| Crystal | Symmetry | Theory | Result |
|---|---|---|---|
| SrAl2Te4 | I422 | rVV10 | cell volume V 475.2 Å³; number of atoms in the cell 14 |
| Cd4Se3Te | P3m1, No. 156 | LDA | cell volume V 232.1 Å³; number of formula units Z 1 |
| SbSe2Sn | P2_1/m, No. 11 | PBEsol | cell volume V (8 atoms) 211.6 Å³ |
| Cu5Y3 | Cmcm, No. 63 | r2SCAN | cell volume V (Z = 4) 600.0 Å³; volume per atom 18.75 Å³ |
| chalcopyrite magnesium germanium phosphide | - | r2SCAN | cell volume V (Z = 4) 352.8 Å³; volume per atom 22.05 Å³ |
| CaLa2RuSr | P4/mmm, No. 123 | r2SCAN | cell volume V (5 atoms) 183.6 Å³ |
| F7HfKPd | Pnna, No. 52 | r2SCAN | cell volume V 573.6 Å³; number of formula units Z 4 |
| As3Sb | Pm | r2SCAN | cell volume V 100.8 Å³; number of formula units Z 1; volume per atom 25.19 Å³ |
| CaO6SrTi2 | I-42m, No. 121 | rigid-ion Morse (force field) | cell volume V 234.0 Å³; number of formula units Z 2 |
| ordered Zn0.25Cd0.75AlAsO | P1, No. 1 | r2SCAN | cell volume V (16 atoms) 290.3 Å³; volume per atom 18.14 Å³ |
| InAu2Sb | P4/mmm | optB88-vdW | cell volume V 96.13 Å³; number of formula units Z 1 |
| Co4Si3 | R3c | r2SCAN | cell volume V (hexagonal axes) 458.6 Å³; number of atoms in the cell 42 |
| CuAu-ordered GaInP2 | - | r²SCAN+rVV10 | cell volume V 90.68 Å³; number of formula units Z 1 |
| La2RuN3 | Immm | r2SCAN | cell volume V 186.5 Å³; number of formula units Z 2; volume per atom 15.54 Å³ |
| BeCdP4Si2 | I-4, No. 82 | r2SCAN | cell volume V (Z = 2) 302.1 Å³ |
| Ga2LaY | P4/mmm, No. 123 | WC | cell volume V 95.68 Å³; number of atoms in the cell 4 |
| BrClI2N4Zr4 | Fmm2, No. 42 | rev-vdW-DF2 | cell volume V 1084 Å³; number of formula units Z 4 |
| NaO12Sr4V3 | Im-3m, No. 229 | PBE+U | cell volume V 496.4 Å³; number of formula units Z 2 |
| Al3MgSb3Te3Zn2 | Cm, No. 8 | r2SCAN | cell volume V 713.1 Å³; number of atoms in the cell 24 |
| Nb2Pd2Pt | Immm, No. 71 | r2SCAN | cell volume V (10 atoms) 158.5 Å³; volume per atom 15.85 Å³ |
| C2I6Sc6Si | C2/m, No. 12 | r²SCAN+D3(BJ) | cell volume V 742.7 Å³; number of atoms in the cell 30; volume per atom 24.76 Å³ |
| Ga3Ni | Cmcm, No. 63 | r2SCAN | cell volume V (16 atoms) 235.8 Å³; volume per atom 14.74 Å³ |
| CaF5Mn | P2_1/c, No. 14 | r²SCAN+U | cell volume V (Z = 4) 398.7 Å³ |
| UTaB4 | P6/mmm | r2SCAN | cell volume V 60.60 Å³; number of formula units Z 1; volume per atom 10.10 Å³ |
| K4O5Te | I4, No. 79 | HSE06 | cell volume V 369.8 Å³; number of formula units Z 2 |
| NiAl2 | Fm-3m | PBEsol | cell volume V 179.2 Å³; number of formula units Z 4 |
| AgBr2 | C2/c, No. 15 | HSEsol | cell volume V 664.1 Å³; number of formula units Z 8 |
| Mg2O3Zn | C2/m, No. 12 | r²SCAN+rVV10 | cell volume V (Z = 4) 224.9 Å³ |
| Cd2SeTe | R3m, No. 160 | PBEsol | cell volume V (hexagonal axes) 373.9 Å³; number of formula units Z 3 |
| cubic PbTiO3 | Pm-3m | PBE | cell volume V (5 atoms) 62.44 Å³; volume per atom 12.49 Å³ |
| Pb2Zn2SSe3 | P3m1 | PET-OMAD-S (machine-learned potential) | cell volume V 223.8 Å³; number of atoms in the cell 8 |
| AuCoSn2 | P-3m1, No. 164 | vdW-DF | cell volume V 84.94 Å³; number of atoms in the cell 4 |